Calculated properties

We ran r²SCAN on Sr2Ag2SeSF2 in P4mm, No. 99 and found that its electron band mass is 0.36 mₑ. When melt-quenched amorphous gallium zinc oxide (Zn/(Ga+Zn) = 0.35) is calculated with r²SCAN+rVV10 (remark: a learned potential made the glass; this method failed its lab check; its conductivities tend to be low), the κAF at 300 K is 0.832 W/(m·K) and the 300 K thermal diffusivity is 0.321 mm²/s. When Pd5B in P2_1/c, No. 14 is calculated with r²SCAN, the E_form is -0.23 eV atom⁻¹. When yttrium dioxycarbonate (Y2O2(CO3)) in Cmcm, No. 63 is calculated with r²SCAN, the frequency of the highest phonon mode is 1577 cm^-1, the average phonon wavenumber is 473 cm^-1, the Debye temperature from the mean phonon frequency is 907 K, the largest phonon band gap is 320 cm^-1, the phonon zero-point energy EZP is 87.9 meV atom⁻¹ and the isochoric specific heat capacity (298 K) is 0.511 J/g·K. We ran mTASK on LN-type zinc metatitanate (uniaxially strained by -3% along [0001]) and found that its calculated Eg is 3.92 eV. As measured, unstrained ZnTiO3 (R-3) has a band gap of 3.06 eV. When trivanadium pentoxide (V3O5) in P-1, No. 2 is calculated with r²SCAN+U, the rms displacement of V along the a axis at 298 K is 0.058 Å, the rms displacement u_rms of V along [010] at T = 298 K is 0.058 Å, the u_rms,∥c(V, 298 K) is 0.059 Å, the rms displacement of O along the a axis at 298 K is 0.068 Å, the rms displacement u_rms of O along [010] at T = 298 K is 0.071 Å and the u_rms,∥c(O, 298 K) is 0.072 Å. We ran r²SCAN+U on CsUCl4 in C2/c, No. 15 and found that its average on-site force constant of Cs is 22 N/m, its average on-site force constant of U is 154 N/m and its average on-site force constant of Cl is 55 N/m. We ran r²SCAN on CaNiGeSi in Cmcm and found that its ħω_p (intraband, unscreened) is 4.97 eV, its minimum Drude plasma frequency over polarization directions is 4.05 eV, its lowest plasmon excitation energy is 15.96 eV, its solar absorptance αs (opaque) is 45 %, its daylight transmittance of a 10 nm film is 40 % and its spectral width of the indefinite-permittivity range is 0.00 eV.